Calculated properties

We ran PET-MAD-S 1.6 (machine-learned potential) on SrCa3S4 in Pm-3m and found that its excess enthalpy over a mechanical mixture of Fm-3m SrS and Fm-3m CaS is 24.07 meV atom⁻¹.